First-principles data

At the r2SCAN+rVV10 with HSE06 band edges level, Mg on Cu's site in Cu2MoSe4 [P-42m] (remark: further charges may be stable) shows a no. of unpaired e⁻ (charge +1) of 0.00 and a no. of unpaired e⁻ (charge 0) of 1.

At the r2SCAN with HSE06 band edges level, V_Li in WLi4O5 [P-1, no. 2] (1f site at (0.5, 0, 0.5)) shows a no. of unpaired e⁻ (charge +1) of 0.00, a no. of unpaired e⁻ (charge 0) of 1 and a no. of unpaired e⁻ (charge -1) of 0.00.

At the r2SCAN with HSE06 band edges level, O vacancy in Rb4ThMo4O16 [C2/c] (site 8f at 0.18 0.29 0.08) (remark: further charges may be stable) shows a no. of unpaired e⁻ (charge +2) of 0.00 and a no. of unpaired e⁻ (charge +1) of 1.

According to r2SCAN+rVV10 with HSE06 band edges, V_Te in MoTe2 [P-6m2, no. 187] (at (x, y, z) = (0, 0, 0.4), Wyckoff 2g) has a no. of unpaired e⁻ (charge 0) of 0.00, a no. of unpaired e⁻ (charge -1) of 1 and a no. of unpaired e⁻ (charge -2) of 0.00.

At the r2SCAN with HSE06 band edges level, Sc_Nb in Nb3Sc11O24 [P1, no. 1] (Wyck. 1a, frac. coords. 0.75 0.75 0.75) (remark: further charges may be stable) shows a no. of unpaired e⁻ (charge 0) of 0.00, a no. of unpaired e⁻ (charge -1) of 1 and a no. of unpaired e⁻ (charge -2) of 0.00.

At the r2SCAN+rVV10 with HSE06 band edges level, Ge_As in SnSr3As4 [Pnma, no. 62] (Wyckoff 8d, x = 0.13, y = 0.53, z = 0.96) shows a no. of unpaired e⁻ (charge +1) of 0.00, a no. of unpaired e⁻ (charge 0) of 1 and a no. of unpaired e⁻ (charge -1) of 0.00.

At the r2SCAN with HSE06 band edges level, V_O in BaZnCO3F2 [P63/m, no. 176] (remark: further charges may be stable) shows a no. of unpaired e⁻ (charge +2) of 0.00, a no. of unpaired e⁻ (charge 0) of 0.00, a no. of unpaired e⁻ (charge -1) of 1 and a no. of unpaired e⁻ (charge -2) of 0.00.

According to r2SCAN with HSE06 band edges, Ta_i in alpha-AlF3 [R-3c, no. 167] has a no. of unpaired e⁻ (charge +5) of 0.00, a no. of unpaired e⁻ (charge +4) of 1, a no. of unpaired e⁻ (charge +2) of 1, a no. of unpaired e⁻ (charge +1) of 2, a no. of unpaired e⁻ (charge 0) of 1 and a no. of unpaired e⁻ (charge -1) of 0.00.

At the r2SCAN+rVV10 with HSE06 band edges level, S_F in Te2O3F2 [P-1, no. 2] (atomic position 2i: 0.18, 0.46, 0.71) (remark: further charges may be stable) shows a no. of unpaired e⁻ (charge +3) of 0.00, a no. of unpaired e⁻ (charge +1) of 0.00, a no. of unpaired e⁻ (charge 0) of 1 and a no. of unpaired e⁻ (charge -1) of 0.00.

At the r2SCAN with HSE06 band edges level, V_Zn in stannite-type SnZnCu2S4 (remark: further charges may be stable) shows a no. of unpaired e⁻ (charge -1) of 1 and a no. of unpaired e⁻ (charge -2) of 0.00.

At the r2SCAN with HSE06 band edges level, Zr_Si in ZrK2Si3O9 [P63/m, no. 176] (remark: further charges may be stable) shows a no. of unpaired e⁻ (charge 0) of 0.00, a no. of unpaired e⁻ (charge -1) of 1, a no. of unpaired e⁻ (charge -2) of 0.00 and a no. of unpaired e⁻ (charge -3) of 1.

According to r2SCAN with HSE06 band edges, V_Hf in ordered Hf0.25Zr0.75O2 [I-42m, no. 121] has a no. of unpaired e⁻ (charge -4) of 0.00.